First-principles data

r²SCAN+rVV10 predicts that MoTe₂ monolayer/Pb (110) has an unrelaxed work of adhesion of 0.447 J/m^2, an equilibrium interlayer distance d_eq of 3.20 Å, a work function Φ of the contact of 3.77 eV and a change in vacuum level upon adsorption of the 2D material of 0.335 eV. DFT (r2SCAN) predicts that Nb₄InC₂P in No. 187 has a wavelength of the dip in reflectivity of 660 nm and a R at the reflectance dip of 47 %. hybrid DFT (HSE06) gives AgIrTeO6 in P-31c a largest magnitude of the magnetisation integrated over one Ir-centred atomic sphere of 0.82 μ_B and a largest magnitude of the magnetisation integrated over one O-centred atomic sphere of 0.10 μ_B. DFT (r2SCAN) gives MgRh₃Sn₂ in No. 65 a R(450 nm) of 48 %, a R(550 nm) of 48 %, a R(633 nm) of 49 % and a R(650 nm) of 49 %. r²SCAN+U+rVV10 predicts that Cd₅Mn₃Cl₁₆ in No. 8 has a calculated VBM–CBM gap of 3.40 eV. r²SCAN+rVV10 gives a cubic SrTiO₃ (100)/tetragonal WO₃ (001) junction a shortest interatomic distance across the interface of 2.74 Å. r²SCAN+U predicts that CoPt₃O₆ in No. 65 has an avg. spin mag. moment per Co (own + induced) of 3 μ_B. DFT (r2SCAN) gives Ti₂Al in No. 194 a number of electrons in occupied 3d states per Ti atom of 2.9, a centroid of the occupied Ti 3d PDOS (E_F = 0) of -1.20 eV, a number of electrons in occupied 3p states per Al atom of 2.6 and a centroid of the occupied Al 3p PDOS (E_F = 0) of -2.19 eV. r²SCAN+rVV10 gives SiAsTe glass (atomic ratio Si:As:Te = 33:9:58) (remark: a learned potential made the glass; its conductivities tend to be high) a Cahill–Pohl κ_min at 300 K of 0.26 W/m-K, a high-temperature limit of the Cahill-Pohl minimum thermal conductivity of 0.26 W/m-K, a longitudinal elastic wave speed of 2.33 km/s and a shear-wave velocity V_S of 1.29 km/s. HSE06 with spin–orbit coupling predicts that p-type transport in Sb₂Se₂S in No. 166 has a thermopower at 600 K for a doping level of 1e+18 cm⁻³ of 148 μV/K, a thermopower at 600 K for a doping level of 1e+19 cm⁻³ of 222 μV/K and a thermopower at 600 K for a doping level of 1e+20 cm⁻³ of 158 μV/K. HSE06 with spin–orbit coupling gives ordered ZnTe₀.₂₅Se₀.₇₅ in No. 160 a 900 K intrinsic carrier concentration of 7e+15 cm⁻³. DFT (r2SCAN) gives Sc₅Se₆ in No. 12 an interband ε_2 at 0.5 eV of 16, an interband ε_2 at 0.75 eV of 16, an interband ε_2 at 1 eV of 5.0, an interband ε_2 at 1.25 eV of 2.4, an interband ε_2 at 1.5 eV of 1.7 and an interband ε_2 at 2 eV of 1.3.